{"compound": "MgAu4Zn2Al", "space_group": "R-3m, rhombohedral", "method": "PET-OMat-S (machine-learned potential)", "unit-cell volume (hexagonal axes, Z = 3) [Å³]": 402.0}
{"compound": "rock-salt SnTe", "space_group": "Fm-3m", "method": "r²SCAN", "unit-cell volume [Å³]": 257.0, "number of atoms in the cell": 8}
{"compound": "ZnCdC2O6", "space_group": "R-3, rhombohedral", "method": "GGA-PBE", "unit-cell volume (hexagonal axes) [Å³]": 326.3, "number of formula units Z": 3, "volume per atom [Å³]": 10.88}
{"compound": "NaPbSbTe3", "space_group": "Cc, monoclinic", "method": "r2SCAN+rVV10", "unit-cell volume [Å³]": 776.4, "number of formula units Z": 4}